| compound | space group | functional | result |
|---|---|---|---|
| tetragonal Cu$_{2}$USi$_{2}$ | I4/mmm, no. 139 | PBE | cell volume V (Z = 2) 157.7 Å³ |
| orthorhombic Mn$_{3}$YLa$_{2}$O$_{9}$ | Pnma, no. 62 | r²SCAN+U | cell volume V 723.0 Å³; number of formula units Z 4 |
| cubic SnAlZr$_{6}$C$_{2}$ | Fm$\bar{3}$m, no. 225 | MACE-MPA-0 (machine-learned potential) | cell volume V (40 atoms) 747.4 Å³ |
| monoclinic Al$_{4}$ZrBaGe$_{4}$ | P2/m, no. 10 | MACE-MPA-0 (machine-learned potential) | cell volume V (10 atoms) 220.0 Å³; volume per atom 22.00 Å³ |
| Zn2Ge | Fm-3m | PET-OMAD-S (machine-learned potential) | cell volume V (12 atoms) 210.6 Å³ |
| PtSiP2 | P-4m2 | revTPSS | cell volume V 72.22 Å³; number of atoms in the cell 4 |
| orthorhombic Hf$_{2}$CuBiN$_{4}$ | Cmcm, no. 63 | PET-OMat-S (machine-learned potential) | cell volume V (Z = 4) 429.3 Å³; volume per atom 13.42 Å³ |
| orthorhombic TiHf$_{2}$N | Cmmm, no. 65 | PBEsol | cell volume V (8 atoms) 128.5 Å³ |
| monoclinic PbGeSi | C2/m, no. 12 | r²SCAN | cell volume V (12 atoms) 324.5 Å³; volume per atom 27.04 Å³ |
| tetragonal Ti$_{5}$Se$_{4}$ | I4/m, no. 87 | PBEsol | cell volume V 315.4 Å³; number of atoms in the cell 18; volume per atom 17.52 Å³ |
| Cr2MoCo5 | Cmmm | PBEsol | cell volume V (Z = 2) 173.9 Å³; volume per atom 10.87 Å³ |
| monoclinic Al$_{3}$Ni$_{7}$ | C2/m, no. 12 | r²SCAN | cell volume V 221.6 Å³; number of formula units Z 2; volume per atom 11.08 Å³ |